{"compound": "Zr5Co2Pd13", "space_group": "P4/m", "system": "double counting: fixed, bands: pbesol, kelvin: 600", "method": "PBEsol+DMFT at 600 K with a fixed double counting, paramagnetic", "DMFT-calculated electronic gap of the paramagnet [eV]": 0.0, "DMFT mass renormalization": 1.46, "DMFT Sommerfeld coefficient per mole of formula units [mJ/(mol K²)]": 32.2, "largest long-lived local moment along one axis in paramagnetic DMFT [Bohr magnetons]": 0.41, "largest instantaneous local magnetic moment along one axis from DMFT [Bohr magnetons]": 1.43}
{"compound": "Sn4AgIr3Ca2", "space_group": "P-4m2", "method": "r2SCAN", "3d-projected local density of states at the Fermi level per eV per calcium atom": 0.43, "5d-projected local density of states at the Fermi level per eV per iridium atom": 0.64, "4d-projected local density of states at the Fermi level per eV per silver atom": 0.078, "5s-projected local density of states at the Fermi level per eV per tin atom": 0.046, "5p-projected local density of states at the Fermi level per eV per tin atom": 0.47}
{"compound": "Mg2GeS4", "space_group": "Fd-3m", "method": "r2SCAN+rVV10", "bulk modulus K [GPa]": 80}
{"compound": "Ni9Zn2Ge", "space_group": "P4/mmm", "method": "r2SCAN", "volume-normalised absorption cross-section of a small spherical particle in water over 400–700 nm [μm²/μm³]": 18, "volume-normalised absorption cross-section of a small spherical particle in water over 700–1350 nm [μm²/μm³]": 3.2}
{"compound": "PbMg2S3", "space_group": "P-3m1", "method": "PET-MAD-S 1.6 (machine-learned potential)", "lowest Γ-point phonon frequency excluding acoustic modes (imaginary reported as negative) [cm⁻¹]": 67.30, "orientation-averaged phonon thermal conductivity at 300 K [W/(m K)]": 2.359, "κL (⊥ c, 300 K) [W/(m K)]": 2.590, "lattice thermal conductivity κL along c at 300 K [W/(m K)]": 1.896, "average κL at 300 K (isotopically pure) [W/(m K)]": 2.375}
{"compound": "Al2In4P2SbAs3", "space_group": "Pm", "method": "r2SCAN", "mh* (harmonic average over directions) [mₑ]": 0.134, "median optical excitation energy [eV]": 4.144, "ΔH_mix relative to In2AlPAs2 (Pm) and In2AlPSb2 (Pm) [meV atom⁻¹]": 13.83}
{"compound": "Nb2TaN4", "space_group": "P4/mmm", "method": "PBEsol", "shear modulus [GPa]": 197, "Young's modulus [GPa]": 492}
{"compound": "Ga2Zn3Sr", "space_group": "C2/m", "method": "r2SCAN", "4d-projected local density of states at the Fermi level per eV per strontium atom": 0.40, "3d-projected local density of states at the Fermi level per eV per zinc atom": 0.011, "4s-projected local density of states at the Fermi level per eV per gallium atom": 0.028, "4p-projected local density of states at the Fermi level per eV per gallium atom": 0.52}